Computed values

Crystal; Space group; Method; Result
N3 Na2 Re1; No. 36; DFT-r2SCAN; "principal EFG component Vzz at the Na site 0.63 ×10²¹ V/m²; EFG asymmetry parameter η at the Na site 0.79; magnitude of the Na quadrupole coupling constant 1.59 MHz; maximum sodium nuclear quadrupole resonance (NQR) frequency 0.872 MHz; principal EFG component Vzz at the Re site 18.0 ×10²¹ V/m²; EFG asymmetry parameter η at the Re site 0.38"
Ge2 N1 Sr2 Tc2; No. 12; DFT-r2SCAN; "principal EFG component Vzz at the N site -3.24 ×10²¹ V/m²; EFG asymmetry parameter η at the N site 0.76; magnitude of the N quadrupole coupling constant 1.60 MHz; maximum nitrogen nuclear quadrupole resonance (NQR) frequency 1.50 MHz"
Au1 Cu1 V2; No. 99; DFT-r2SCAN; "principal EFG component Vzz at the Cu site -1.74 ×10²¹ V/m²; EFG asymmetry parameter η at the Cu site 0.00; magnitude of the Cu quadrupole coupling constant 9.25 MHz; maximum copper nuclear quadrupole resonance (NQR) frequency 4.62 MHz"
Al2 O9 P2 Tl2; No. 2; DFT-r2SCAN; "principal EFG component Vzz at the P site -3.13 ×10²¹ V/m²; EFG asymmetry parameter η at the P site 0.24"
Ga1 Pd5 Si1; No. 123; DFT-r2SCAN; "principal EFG component Vzz at the Ga site -0.99 ×10²¹ V/m²; EFG asymmetry parameter η at the Ga site 0.00; magnitude of the Ga quadrupole coupling constant 4.09 MHz; maximum gallium nuclear quadrupole resonance (NQR) frequency 2.04 MHz; principal EFG component Vzz at the Si site -0.38 ×10²¹ V/m²; EFG asymmetry parameter η at the Si site 0.00"
Ga1 La1 Ni1; No. 14; DFT-r2SCAN; "principal EFG component Vzz at the La site 9.29 ×10²¹ V/m²; EFG asymmetry parameter η at the La site 0.37; magnitude of the La quadrupole coupling constant 46.3 MHz; maximum lanthanum nuclear quadrupole resonance (NQR) frequency 9.77 MHz; principal EFG component Vzz at the Ni site 9.46 ×10²¹ V/m²; EFG asymmetry parameter η at the Ni site 0.19"
Pd15 Sb1 Y4; No. 123; DFT-r2SCAN; "principal EFG component Vzz at the Sb site 0.40 ×10²¹ V/m²; EFG asymmetry parameter η at the Sb site 0.00; magnitude of the Sb quadrupole coupling constant 5.30 MHz; maximum antimony nuclear quadrupole resonance (NQR) frequency 1.59 MHz"
Cu1 La2 Pd2; No. 12; DFT-r2SCAN; "principal EFG component Vzz at the Cu site 6.15 ×10²¹ V/m²; EFG asymmetry parameter η at the Cu site 0.10; magnitude of the Cu quadrupole coupling constant 32.7 MHz; maximum copper nuclear quadrupole resonance (NQR) frequency 16.4 MHz"
ZrPd2Pt8; C2/m; DFT-r2SCAN; "principal EFG component Vzz at the Zr site -1.75 ×10²¹ V/m²; EFG asymmetry parameter η at the Zr site 0.06; magnitude of the Zr quadrupole coupling constant 7.46 MHz; maximum zirconium nuclear quadrupole resonance (NQR) frequency 2.24 MHz; principal EFG component Vzz at the Pd site 1.42 ×10²¹ V/m²"
Hf4 Ir1 Pd1; No. 124; DFT-r2SCAN; "principal EFG component Vzz at the Pd site -2.70 ×10²¹ V/m²; EFG asymmetry parameter η at the Pd site 0.00"
Au2 Ba1 La1 Zn2; No. 164; DFT-r2SCAN; "principal EFG component Vzz at the Ba site -7.80 ×10²¹ V/m²; EFG asymmetry parameter η at the Ba site 0.00; magnitude of the Ba quadrupole coupling constant 44.5 MHz; maximum barium nuclear quadrupole resonance (NQR) frequency 22.3 MHz; principal EFG component Vzz at the La site -1.15 ×10²¹ V/m²; EFG asymmetry parameter η at the La site 0.00"
Cu1 Mn1 S4 Zn2; No. 121; DFT-r2SCAN; "principal EFG component Vzz at the S site -0.99 ×10²¹ V/m²; EFG asymmetry parameter η at the S site 0.28; magnitude of the S quadrupole coupling constant 1.66 MHz; maximum sulfur nuclear quadrupole resonance (NQR) frequency 0.843 MHz"
La1 Pd10 Pt2; No. 69; DFT-r2SCAN; "principal EFG component Vzz at the La site 1.12 ×10²¹ V/m²; EFG asymmetry parameter η at the La site 0.75; magnitude of the La quadrupole coupling constant 5.59 MHz; maximum lanthanum nuclear quadrupole resonance (NQR) frequency 1.13 MHz"
Ag2 Cl6 I1; No. 15; r2SCAN+rVV10; "principal EFG component Vzz at the Ag site 4.51 ×10²¹ V/m²; EFG asymmetry parameter η at the Ag site 0.21; principal EFG component Vzz at the I site -174 ×10²¹ V/m²; EFG asymmetry parameter η at the I site 0.01; magnitude of the I quadrupole coupling constant 2895 MHz; maximum iodine nuclear quadrupole resonance (NQR) frequency 869 MHz"
Al1 Eu3 Na3 P4; No. 186; DFT-r2SCAN; "principal EFG component Vzz at the Na site 1.20 ×10²¹ V/m²; EFG asymmetry parameter η at the Na site 0.93; magnitude of the Na quadrupole coupling constant 3.03 MHz; maximum sodium nuclear quadrupole resonance (NQR) frequency 1.72 MHz; principal EFG component Vzz at the Eu site -7.43 ×10²¹ V/m²; EFG asymmetry parameter η at the Eu site 0.70"
double perovskite Cs2AgInF6; No. 225; DFT-r2SCAN; "principal EFG component Vzz at the Cs site 0.00 ×10²¹ V/m²; principal EFG component Vzz at the Ag site 0.00 ×10²¹ V/m²; principal EFG component Vzz at the In site 0.00 ×10²¹ V/m²; principal EFG component Vzz at the F site 9.22 ×10²¹ V/m²; EFG asymmetry parameter η at the F site 0.00"